First-principles data

Calculations on defect chalcopyrite CdAl2Te4 (I-4) with r2SCAN meta-GGA yield a formation energy per atom of -0.58 eV/atom.
Calculations on InAg₄Sc₂ (R3̄m) with r2SCAN meta-GGA yield an average Bader charge of Sc of 1.52 e, an average Bader charge of Ag of -0.52 e and an average Bader charge of In of -0.93 e.
With r2SCAN meta-GGA, we obtain for Hf2Ru5InB2 (P4/mbm) an intraband plasma frequency of 3.40 eV, an rms electron group velocity at EF of 3.11 ×10⁵ m/s, an electrical resistivity times electron MFP of 15.1 ×10⁻¹⁶ Ω m², a ħω_p,min of 2.68 eV, a maximum Drude plasma frequency of 4.50 eV and an electrical resistivity times electron mean free path (ρ·λ) for transport along the best axis of 9.48 ×10⁻¹⁶ Ω m².
With r2SCAN meta-GGA, we obtain for Au₄HfCa (P4/mmm) an ε2^inter(0.5 eV) of 40, an ε2^inter(0.75 eV) of 26, an ε2^inter(1 eV) of 22, an ε2^inter(1.25 eV) of 23, an ε2^inter(1.5 eV) of 25 and an ε2^inter(2 eV) of 12.
Calculations on aluminum antimonate (I4̄) with AFQMC on cohesion (against r2SCAN) yield an AFQMC correction to E_coh of 0.00 eV/atom.
With r2SCAN+U, we obtain for norrishite (Mn₂LiKSi₄O₁₂) (at 600 K) a median mean free path (MFP) of heat-conducting phonons of 2.7 nm, a median speed of heat-carrying phonons of 4.0 km/s and a median lifetime of the phonons responsible for heat conduction of 0.58 ps.
Calculations on C₁₂H₁₂ErNaO₁₂ (C222₁) with r2SCAN+rVV10 (remark: 4f levels left out) yield a dE_g/dP of -103 meV/GPa, a calculated volume deformation potential of the band gap aV of 3.93 eV, a calculated volume deformation potential of the minimum direct band gap of 3.93 eV and a B of 38.3 GPa.
Calculations on Pd₂Nb (Immm) (+2% uniaxial strain along [100]) with CHGNet 0.3.0 (machine-learned potential) yield a mean atomic volume of 16.0 Å^3/atom.
With r2SCAN meta-GGA, we obtain for AlTaHf₂B₈ (P6/mmm) a reflectance (λ = 450 nm) of 52 %, a reflectance (λ = 550 nm) of 53 %, a reflectance (λ = 633 nm) of 53 % and a reflectance (λ = 650 nm) of 53 %.
Calculations on In2Ga3P3Te3 (Pmm2) with r2SCAN meta-GGA yield a mass density of 5.128 g cm⁻³, a ⟨dNN⟩ of 2.494 Å, a lattice constant a of 4.062 Å, a unit-cell parameter b of 12.75 Å, a c of 5.719 Å and an average nearest-neighbor distance around Te (CN = 2) of 2.726 Å.
Calculations on Al₆Au₅Y₃ (Pmmn) with r2SCAN meta-GGA yield an yttrium 4d density of states at the Fermi energy per eV per yttrium atom of 0.74, a gold 5d density of states at the Fermi energy per eV per gold atom of 0.10 and an aluminum 3p density of states at the Fermi energy per eV per aluminum atom of 0.30.
With r2SCAN meta-GGA, we obtain for η-Co₂W₄C a C11 of 552 GPa, a C12 of 212 GPa and a C44 of 152 GPa.